{"formula": "GaAlSb2", "sg": "R3m", "xc": "DFT (r2SCAN)", "cell volume (hexagonal axes) [Å³]": 348.6, "number of atoms in the cell": 12, "volume per atom [Å³]": 29.05}
{"formula": "CoCaOS", "sg": "#36", "xc": "MACE-MPA-0 (machine-learned potential)", "volume of the unit cell [Å³]": 270.5, "number of atoms in the cell": 16}
{"formula": "Mg2Cd2SeTe3", "sg": "#160", "xc": "DFT (r2SCAN)", "unit cell volume (hexagonal axes) [Å³]": 788.5, "number of formula units Z": 3, "volume per atom [Å³]": 32.85}
{"formula": "Cu2GeSe3", "sg": "#9", "xc": "DFT-PBEsol", "unit cell volume [Å³]": 507.3, "number of formula units Z": 4}
{"formula": "YLuO3", "sg": "P3m1", "xc": "CHGNet 0.3.0 (machine-learned potential)", "conventional cell volume (Z = 1) [Å³]": 66.44}
{"formula": "SrWO4", "sg": "R-3m", "xc": "DFT (r2SCAN)", "unit cell volume (hexagonal axes, Z = 3) [Å³]": 218.2}
{"formula": "NiCu2", "sg": "#63", "xc": "hybrid DFT (HSE06)", "conventional cell volume (12 atoms) [Å³]": 136.8}
{"formula": "SnGeSi4C4", "sg": "#8", "xc": "PET-OMAD-S (machine-learned potential)", "unit cell volume (20 atoms) [Å³]": 260.2, "volume per atom [Å³]": 13.01}